[r2SCAN] TiWF6 (space group P-1): bulk elastic modulus = 22 GPa
[PBEsol] CsAgSnCl6 (space group P312, trigonal): bulk elastic modulus = 14 GPa